DFT results

formula  symmetry  functional  remark  result
tetragonal Sr2Sc2Ge2O  I4/mmm  DFT (r2SCAN)  -  O 2p electron count per atom (filled states) 5.0; E_F-referenced center of mass of the occupied O 2p partial DOS -5.88 eV
MnFeB  Cmcm  DFT (r2SCAN)  metallic, and in good metals electrons carry most of the heat  bulk/shear modulus ratio 1.54; speed of longitudinal sound waves 7.25 km/s; S-wave velocity V_S 4.28 km/s; average acoustic velocity 4.74 km/s; θ_D 667 K; κ_ph,min 2.0 W/(m·K)